Cu3Au(111) on La-ended La2SiO5(010) (X1 oxyorthosilicate structure) by r2SCAN+rVV10 with HSE06 band edges → electron barrier 2.55 eV